{"formula": "rutile titanium(IV) oxide", "case": "Zn interstitial", "xc": "HSE06 hybrid DFT", "remark": "further charges may be stable", "(+2/+1) double donor level above the valence band [eV]": 3.22, "(+2/+1) double donor level below the conduction band [eV]": 0.18}
{"formula": "Be2GeSiAs4", "sg": "I-4, no. 82", "case": "Al at the Si position", "xc": "HSE06 hybrid DFT", "(0/-1) acceptor level above the valence band [eV]": 0.04, "(0/-1) acceptor level below the conduction band [eV]": 1.21}
{"formula": "Sr2MgTeO6", "sg": "C2/m", "case": "Mg vacancy", "xc": "HSE06 hybrid DFT", "(+2/+1) double donor level above the valence band [eV]": 0.65, "(+2/+1) double donor level below the conduction band [eV]": 3.93, "(+1/-2) transition level above the valence band [eV]": 0.95, "(+1/-2) transition level below the conduction band [eV]": 3.64}
{"formula": "SrCaTeSe", "sg": "R3m, no. 160", "case": "N at the Se position", "xc": "DD-RSH-CAM", "remark": "further charges may be stable", "(+1/0) donor level above the valence band [eV]": 0.22, "(+1/0) donor level below the conduction band [eV]": 2.69, "(0/-1) acceptor level above the valence band [eV]": 1.15, "(0/-1) acceptor level below the conduction band [eV]": 1.75}
{"formula": "K4BeP2", "sg": "R-3m", "case": "interstitial P", "xc": "HSE06 hybrid DFT", "remark": "further charges may be stable", "(0/-1) acceptor level above the valence band [eV]": 1.60, "(0/-1) acceptor level below the conduction band [eV]": 0.28}
{"formula": "cubic zinc thioindate", "sg": "Fd-3m, no. 227", "case": "Li at the Zn position", "xc": "r2SCAN with HSE06 band edges", "(+3/-1) transition level above the valence band [eV]": 0.52, "(+3/-1) transition level below the conduction band [eV]": 1.84}
{"formula": "wurtzite gallium mononitride", "sg": "P6_3mc, no. 186", "case": "Mn at the Ga position next to a Ga-site vacancy", "xc": "HSE06 hybrid DFT", "(-1/-2) double acceptor level above the valence band [eV]": 1.82, "(-1/-2) double acceptor level below the conduction band [eV]": 1.38, "(-2/-3) triple acceptor level above the valence band [eV]": 2.33, "(-2/-3) triple acceptor level below the conduction band [eV]": 0.87}
{"formula": "rock-salt SrTe", "sg": "Fm-3m", "case": "Y on Sr's site", "xc": "HSE06 hybrid DFT", "remark": "further charges may be stable", "(+1/0) donor level above the valence band [eV]": 2.40, "(+1/0) donor level below the conduction band [eV]": 0.05}